DFT results

Rb3WO3F3 in R3
functional: PET-MAD-S 1.6 (machine-learned potential)
unit cell volume (hexagonal axes, Z = 3): 569.0 Å³

BaSi2 (barium silicide) in P6/mmm
functional: rSCAN
unit cell volume (Z = 1): 75.45 Å³

Pt2Re2SeTe7 in P3m1
functional: rVV10
unit cell volume (12 atoms): 317.9 Å³

MoNi2Cu in C2/m
functional: DFT-r2SCAN
unit cell volume (Z = 12): 572.2 Å³

intermetallic Ta7Nb3 in P21/m
functional: DFT-r2SCAN
unit cell volume: 360.8 Å³
number of formula units Z: 2
volume per atom: 18.04 Å³

intermetallic CoNi12Cu3 in P4/mmm
functional: EAM (force field)
unit cell volume: 177.3 Å³
number of formula units Z: 1

Na4BaAs2 (sodium barium arsenide) in R-3m
functional: r²SCAN+rVV10
unit cell volume (hexagonal axes): 558.0 Å³
number of formula units Z: 3

TeS in P63/mmc
functional: PET-MAD-S 1.6 (machine-learned potential)
remark: doubtful: it relaxed to a cell whose proportions differ from the given one's by over 8%
unit cell volume: 94.33 Å³
number of atoms in the cell: 4